The (301) surface of Tb2InGe2 (space group P4/mbm) was studied in DFT-r2SCAN, where its surface energy per unit area equals 1.0 J m-2.
Sc5Rh4Ga (space group P4/mmm) was studied in DFT-r2SCAN, where its bulk elastic modulus equals 132 GPa.
Within DFT-HSE06, the (11-1) surface of Cu2Ga2Te3S (space group C2) (ending in CuGaTeS over GaTe, from the bulk band edges) is found to have a surface ionization potential (IP) of 5.4 eV.
Ba2Pt4AgGa3 (space group P-4m2) was studied in DFT-r2SCAN, where its density of electronic states at εF equals 0.43 per eV per atom.
Within r2SCAN+DMFT at 600 K with a fixed double counting, Mn7OsIr2Ga2 (space group I-4m2) (double counting: fixed, kelvin: 600) is found to have a minimum of the magnetic-ion character at the VBM and at the CBM (DMFT, 0 if gapless or if the gap is set by a wide band) of 0.00 %.
Within DFT-r2SCAN, Co3Ni4ZnGa4 (space group P-3m1) is found to have a theoretical VBM–CBM gap of 0.0 eV.
a TiNb2(10-12) slab (space group P-3m1) was studied in r2SCAN+rVV10, where its work function φ equals 3.6 eV.
CsRb2CdF6 (space group P-1) was studied in DFT-HSE06, where its max. abs. magnetic moment per F atom (within atomic spheres) equals 0.24 μ_B and its max. abs. magnetic moment per Cd atom (within atomic spheres) equals 0.22 μ_B.
Within r2SCAN+D3, KB3O5 (potassium triborate) (space group P2_1/c) is found to have a length of lattice vector a of 9.216 Å, a b lattice parameter of 6.624 Å, a c-axis length of 21.027 Å and a lattice angle β of 94.64 °.
Fe3Ti2O8 (space group Cmc21) was studied in r2SCAN+U, where its density ρ equals 4.53 g/cm³ and its formation energy with respect to competing phases equals 93 meV per atom.
Sc5Ga2Sb (space group I4/mcm) was studied in DFT-r2SCAN, where its orbital-resolved DOS at EF for Sc 3d (eV⁻¹ per Sc atom) equals 1.13, its orbital-resolved DOS at EF for Ga 4s (eV⁻¹ per Ga atom) equals 0.010, its orbital-resolved DOS at EF for Ga 4p (eV⁻¹ per Ga atom) equals 0.19, its orbital-resolved DOS at EF for Sb 5s (eV⁻¹ per Sb atom) equals 0.004 and its orbital-resolved DOS at EF for Sb 5p (eV⁻¹ per Sb atom) equals 0.042.
Within r2SCAN + SOC, PbV2Cl6 (space group P-31m) is found to have an orbital moment per V atom (M ∥ c) of -0.033 μ_B and an orbital magnetic moment of vanadium with spins along [1 −1 0] of -0.031 μ_B.